Simulation summary

DFT-r2SCAN predicts that the random-alloy phase of In0.5Lu1.5Si2O7 (C2/m) has a formation energy of -3.24 eV/atom. DFT-r2SCAN gives Ti4Nb2C3Sb3 (C2/c) a formation energy of -0.69 eV/atom. DFT-HSE06 gives BaAl2Mn2O8 (P-3) a magnetic moment of 0.46 μB/atom. DFT-PBEsol gives SrWF6 (R-3m) a density of 5.909 g/cm³, a mean distance to the nearest neighbour of 2.046 Å, a lattice constant a of 7.216 Å, a lattice constant c of 7.207 Å and a mean distance from the W site to its 6 nearest neighbours of 1.961 Å. DFT-r2SCAN predicts that Mn4RhS8 (C2/m) has an elastic constant (C46) of -3.3 GPa. r2SCANh predicts that Bi2Si2O7 (C2/m) has an electronic permittivity of 3.83, a lowest optical vibration at Γ of 60 cm⁻¹ and a highest vibration at Γ, with the longitudinal shift of 1118 cm⁻¹. DFT-r2SCAN predicts that HfFeSi (Pnma) has a Curie temperature of 682 K, a mean field temperature of 929 K, a Curie Weiss temperature of 929 K and a magnon bandwidth of 371 meV. r2SCAN+rVV10 with HSE06 band edges gives the point defect Va_Sb in stibnite (Sb2S3) (site 4c at 0.03 0.25 0.17, in the growth that favours it most) a formation energy with Fermi level in mid gap of 0.39 eV. HISS predicts that Cu3Ga (Fm-3m) has a volume of 12.5 Å³/atom. DFT-r2SCAN predicts that dolomite-type BaB2SnO6 has a lowest optical phonon at the zone centre (negative if imaginary) of 94.40 cm⁻¹, a mean electronic relative permittivity of 3.044, a long-wavelength refractive index (mean over directions) of 1.745 and a birefringence (extraordinary less ordinary index) of -0.102. DFT-r2SCAN predicts that Cr2As (Fm-3m) (remark: not the ground state) has a magnetic moment of 2.29 μB/atom. DFT-PBEsol predicts that ordered ZnSn0.5Ge0.5As2 (I-4) has a lowest optical phonon at the zone centre (negative if imaginary) of 62.31 cm⁻¹. r2SCAN with HSE06 band edges predicts that the point defect H_i in Ruddlesden–Popper Sr3Ti2O7 (I4/mmm) has a transition level above valence band (+1/-1) of 3.27 eV and a transition level below conduction band (+1/-1) of 0.16 eV. r2SCAN+U gives CrMoO4 (I41md) a largest atomic moment of 2.41 μB, a magnetisation of 0.73 T and a lead of parallel spins over the best other order of 18 meV per magnetic atom. DFT-r2SCAN predicts that Nb14SnSb (Cmmm) has a resistivity times mean free path along worst axis of 14.8 ×10⁻¹⁶ Ω m². DFT-r2SCAN predicts that MgAlHf2N4 (P4/mmm) has a density of 9.05 g/cm³, an energy above competing phases of 210 meV/atom, a cohesive energy of 6.18 eV/atom and a states at Fermi level of 0.12 per eV per atom. DFT-r2SCAN predicts that BaYAgO3 (P21/m) (at 600 K) has a lattice thermal conductivity within one 100 nm grain (a) of 1.2 W/(m K), a lattice thermal conductivity within one 100 nm grain (b) of 1.6 W/(m K) and a lattice thermal conductivity within one 100 nm grain (c) of 1.3 W/(m K). MACE-MPA-0 (machine-learned potential) predicts that Co4PdFe (Cm) (remark: without LO-TO splitting) has a highest zone-center phonon of 226 cm-1. DFT-r2SCAN predicts that LaNi2GaN (Cmcm) has a states at the Fermi level per eV per atom of its element (La 5d) of 0.28, a states at the Fermi level per eV per atom of its element (La 4f) of 0.069, a states at the Fermi level per eV per atom of its element (Ni 3d) of 0.75, a states at the Fermi level per eV per atom of its element (Ga 4s) of 0.043, a states at the Fermi level per eV per atom of its element (Ga 4p) of 0.25 and a states at the Fermi level per eV per atom of its element (N 2p) of 0.39. r2SCAN+rVV10 gives amorphous SnO2-ZnO (molar ratio 61:39) (remark: a learned potential made the glass) a density of 6.37 g/cm³. DFT-r2SCAN gives LaScGe (P4/nmm) a nearest neighbours (Sc–Ge) of 2.88 Å and a nearest neighbours (La–Ge) of 3.28 Å. Boltzmann equation in r2SCAN gives Ni6ZrO8 (Fm-3m) (temperature: 300) a mean lattice thermal conductivity in r2SCAN at 300 K of 35.0 W/(m K), a lattice thermal conductivity in its worst direction at 300 K by the Boltzmann equation in r2SCAN of 34.97 W/(m K), a ratio of the best direction's lattice thermal conductivity to the worst's at 300 K by the Boltzmann equation in r2SCAN of 1.00, a mean width of the phonons, as a share of their frequency, at 300 K by the Boltzmann equation in r2SCAN of 0.51 % and a share of the lattice thermal conductivity that is tunnelling between modes at 300 K by the Boltzmann equation in r2SCAN of 0.84 %. DFT (LDA) gives η-Ti3N2 (at 15 GPa) a density of states within about 0.2 eV of the Fermi level of 0.487 states/eV per atom. DFT (LDA) predicts that ordered K0.5Na0.5AlSi (P4mm) has a formation energy of -0.12 eV/atom. r2SCAN+rVV10 predicts that CuAu(101) on Zr-ended SrZrO3(010) (orthorhombic perovskite structure) (remark: this method failed a lab check: a work of adhesion's change between two substrates) has a work of separation of 1.14 J/m², a work of adhesion (at most twice the metal's surface energy) of 1.14 J/m² and a contact angle of 101 degrees. r2SCAN+rVV10 predicts that a β-Ba2TiO4(10-1)/zinc-blende ZnTe(110) stack has a work of separation of 0.77 J/m², a shortest distance across of 1.91 Å and an interface dipole of -1.85 eV. r2SCAN+rVV10 gives the (001) surface of Sb16Se21S3 (P-1) (ending in 3 Se over S and 4 Sb, from the bulk band edges) a surface electron affinity of 4.18 eV. DFT-r2SCAN predicts that Dy8CoGa3 (P63mc) (remark: 4f levels left out) has an energy above hull of 0.0 meV/atom, a density of 8.80 g/cm³ and a net moment without 4f moments of 0.00 μB per formula unit. DFT-r2SCAN gives MgCd2S3 (Cmc21) a volume of 24.4 Å³/atom. DFT-r2SCAN predicts that Ba2SiS4 (Pnma) has a magnetic moment of 0.00 μB/atom. r2SCAN+rVV10 gives C7H6CuN4 (Cmcm) a field gradient Vzz (Cu) of 1.79 ×10²¹ V/m², a field gradient's asymmetry (Cu) of 0.32, a quadrupole coupling size (Cu) of 9.54 MHz, a highest NQR line (Cu) of 4.85 MHz, a field gradient Vzz (N) of 6.47 ×10²¹ V/m² and a field gradient's asymmetry (N) of 0.30. DFT-r2SCAN predicts that Hf2CrPt (P4/mmm) has an elastic constant (C11) of 238 GPa, an elastic constant (C12) of 138 GPa, an elastic constant (C13) of 113 GPa, an elastic constant (C33) of 265 GPa, an elastic constant (C44) of 71.7 GPa and an elastic constant (C66) of 68.6 GPa.